Calculated properties

| Compound | Space group | Theory | Result |
|---|---|---|---|
| B2InLuO6 | R-3 | DFT (PBEsol) | unit-cell volume (hexagonal axes) 326.4 Å³; number of formula units Z 3 |
| rock-salt OZn | Fm-3m | DFT (PBE) | unit-cell volume (8 atoms) 81.66 Å³ |
| Dy2O2Se | P-3m1 | MACE-MPA-0 (machine-learned potential) | unit-cell volume (5 atoms) 87.53 Å³ |
| Se2Zr | P-3m1 | HSE06+D3 | unit-cell volume (Z = 1) 71.40 Å³ |
| Li2PbF6 | Fddd | r2SCAN meta-GGA | unit-cell volume (72 atoms) 934.6 Å³ |
| YCu2Zn3 | P6/mmm | r2SCAN meta-GGA | unit-cell volume (Z = 1) 93.84 Å³ |
| Co4NiPd3 | C222 | PET-OMat-S (machine-learned potential) | unit-cell volume (16 atoms) 203.1 Å³ |
| Y2GaTe | R-3m | r2SCAN meta-GGA | unit-cell volume (hexagonal axes) 331.6 Å³; number of atoms in the cell 12 |